{"formula": "Cu2CdSiTe2S2", "sg": "C2", "case": "(110) surface, ending in half a plane of Te over Cd, from the bulk band edges", "xc": "DFT-r2SCAN", "surface electron affinity [eV]": 3.97}
{"formula": "thiodithiazyl dichloride (N2S3Cl2)", "sg": "P21", "case": "2D form, 2-layer", "xc": "DFT (LDA)", "remark": "doubtful", "surface electron affinity [eV]": 4.43}